HSE06 run on trigonal Mn3I7Br (space group P3m1) finished: calculated band gap in one spin channel = 3.36 eV
HSE06 run on BiMn4Se8 (space group R-3m) finished: calculated band gap in one spin channel = 2.08 eV
HSE06 run on tetragonal Cu2MnAlSe4 (space group I-42m) finished: calculated band gap in one spin channel = 3.03 eV
HSE06 run on Ba3Ni2NpO9 (space group P-3m1) finished: calculated band gap in one spin channel = 3.85 eV
HSE06 run on orthorhombic SrLaMn2O6 (half-doped LSMO) (space group Imm2) finished: calculated band gap in one spin channel = 4.20 eV
HSE06 run on K3PdPu2O9 (space group P-3m1) finished: calculated band gap in one spin channel = 2.97 eV
HSE06 run on monoclinic MnTaSe4 (space group P2/m) finished: calculated band gap in one spin channel = 0.34 eV
HSE06 run on monoclinic Ba6RhSe2Br3 (space group C2/m) finished: calculated band gap in one spin channel = 1.62 eV
HSE06 run on trigonal CoGa2Se4 (space group P-3m1) finished: calculated band gap in one spin channel = 2.04 eV
HSE06 run on monoclinic KCoMn2Br8 (space group P2/m) finished: calculated band gap in one spin channel = 4.30 eV